Simulation summary

Formula; Symmetry; Case; Functional; Remark; Result
SrFe3(P2O7)2; P21/c; (010) surface, ending in O (out of FeO2) over O, P, O, FeO (out of FeO2) and O, from the bulk band edges; HSE06; -; VBM depth below vacuum 7.51 eV
Si2(CN2)N2; No. 41; molybdenum in an interstitial position; DD-RSH-CAM; -; "zero-phonon line (ZPL) for electron capture at q = +1 4.09 eV; structural relaxation energy after a defect of charge +1 captures an electron 0.88 eV; average phonon energy ⟨ħω⟩ for electron trapping at a defect of charge +1 92 meV; classical barrier for nonradiative electron capture in the +1 charge state 2.91 eV; luminescence band maximum for radiative capture of an electron by the defect with charge +1 3.21 eV; PL FWHM (300 K, electron capture, initial charge +1) 0.69 eV"
RbBe2F5; No. 5; -; r²SCAN; -; elastic constant C46 -5.3 GPa
SrCdSi; P63/mmc; -; r²SCAN; -; "ε2^inter(0.5 eV) 0.19; ε2^inter(0.75 eV) 0.02; ε2^inter(1 eV) 0.09; ε2^inter(1.25 eV) 16; ε2^inter(1.5 eV) 26; ε2^inter(2 eV) 29"
amorphous Si36.36N18.18O45.45 (at.%); -; fluorine replacing nitrogen, mean over sites; HSE06; "this method missed its lab check in oxides; a learned potential made the glass; HSE06 spreads holes too much in silica; only 2 of 6 sites gave a value"; "Et − EV, vertical transition +1 → +2 -0.22 eV; vertical transition level (+1 → +2), depth below the conduction band minimum 5.56 eV; Et − EV, vertical transition +1 → 0 4.12 eV; vertical transition level (+1 → 0), depth below the conduction band minimum 1.22 eV"
KCd2AlTe4; No. 31; -; at 0 K, r2SCAN; -; "max. clamped EO coefficient rij 4.55 pm/V; max. n³r^S 73.9 pm/V; max. n³r^S/ε (ε parallel to the field) 7.13 pm/V"
Ta4Nb5In; P4/mmm; -; r²SCAN; -; "shear modulus μ 49.0 GPa; modulus of elasticity in tension 134 GPa; Poisson's coefficient ν 0.37; mass density 11.8 g/cm^3; incompressibility K 174 GPa; universal elastic anisotropy index 0.20"
Ti2CoRhBi2; No. 6; -; r²SCAN; -; valence-band separation Ev1 − Ev2 0.01 eV
Li5NBr2; Immm; electrons; r2SCAN+SOC; -; "maximum PF/τ at 300 K 3.3 ×10¹⁰ W/(m K² s); maximum PF/τ at 600 K 13 ×10¹⁰ W/(m K² s); maximum PF/τ at 900 K 27 ×10¹⁰ W/(m K² s)"
Mg2Pd3Ag2; No. 166; -; r²SCAN; -; "number of 4d electrons per palladium atom in filled states 9.6; centre of gravity of the occupied Pd 4d states with respect to the Fermi energy -2.75 eV; number of 4d electrons per silver atom in filled states 9.9; centre of gravity of the occupied Ag 4d states with respect to the Fermi energy -4.62 eV"
CsKAgF5; Pmmm; -; PBEsol; -; "D(E) averaged from about 0.4 eV below to about 0.4 eV above EF 0.437 states/eV per atom; highest Gamma-point phonon wavenumber of the calculated cell 497.2 cm^-1"
Hf4MgC2As; No. 187; -; r²SCAN; -; D(E) averaged from about 0.2 eV below to about 0.2 eV above EF 0.515 states/eV per atom